Q: What does PBE give for TcSi₂ [I4/mmm, tetragonal]?
A: The unit-cell volume is 79.02 Å³, the number of atoms in the cell is 6 and the volume per atom is 13.17 Å³.

Q: What does r2SCAN+U give for Na₂CuMnO₄ [P2/m, monoclinic]?
A: The unit cell volume (Z = 1) is 87.92 Å³ and the volume per atom is 10.99 Å³.

Task: estimate the SevenNet-l3i5 (machine-learned potential) result for SnGe [P6₃mc, hexagonal].
Answer: unit cell volume 116.6 Å³, number of formula units Z 2 and volume per atom 29.15 Å³

Q: What does r2SCAN+rVV10 give for HfGeSiO₆ [P2, monoclinic]?
A: The conventional cell volume (9 atoms) is 161.5 Å³.

Q: What does r2SCAN give for Sc₃As₂Se [C2/c, monoclinic]?
A: The volume of the conventional unit cell (24 atoms) is 492.9 Å³ and the volume per atom is 20.54 Å³.

Q: What does r2SCAN+rVV10 give for Rb4Cd7In3Sb13 [R3m]?
A: The volume of the conventional unit cell (hexagonal axes, Z = 3) is 2669 Å³.

Task: estimate the PET-OMat-S (machine-learned potential) result for Ta₆NiAl [Pm3̄, cubic].
Answer: conventional cell volume (8 atoms) 136.1 Å³ and volume per atom 17.01 Å³

Task: estimate the PET-MAD-S 1.6 (machine-learned potential) result for Hg₂SSe [P3m1, trigonal].
Answer: unit cell volume 223.6 Å³ and number of formula units Z 2

Q: What does r2SCAN give for Y₅C [R3̄m, rhombohedral]?
A: The unit cell volume (hexagonal axes) is 513.2 Å³, the number of atoms in the cell is 18 and the volume per atom is 28.51 Å³.

Q: What does PBEsol give for Cu₄Mg₂SiGeS₈ [Amm2, orthorhombic]?
A: The volume of the unit cell is 599.1 Å³, the number of formula units Z is 2 and the volume per atom is 18.72 Å³.

Task: estimate the SevenNet-l3i5+D3(BJ) (machine-learned potential) result for C₁₈H₁₆O₂ [P2₁/c, monoclinic] (remark: doubtful: it relaxed to a cell whose proportions differ from the given one's by over 8%).
Answer: unit cell volume (72 atoms) 660.8 Å³ and volume per atom 9.178 Å³

Task: estimate the r2SCAN+SOC result for HgMg₃S₂Te₂ [P3m1, trigonal].
Answer: cell volume 226.6 Å³ and number of atoms in the cell 8

Q: What does MACE-MPA-0+D3(BJ) (machine-learned potential) give for ScTaO₄ [P2/m, monoclinic]?
A: The unit cell volume is 79.96 Å³ and the number of formula units Z is 1.

Q: What does r2SCAN+rVV10 give for Al₅P₂As₃ [R3m, rhombohedral]?
A: The unit cell volume (hexagonal axes, 30 atoms) is 653.5 Å³.

Q: What does r2SCAN give for CrAl₃ [Pm3̄m, cubic]?
A: The unit-cell volume (Z = 1) is 59.08 Å³.

Q: What does LDA give for HfPtSSe₃ [Pm, monoclinic]?
A: The unit cell volume (12 atoms) is 247.0 Å³ and the volume per atom is 20.58 Å³.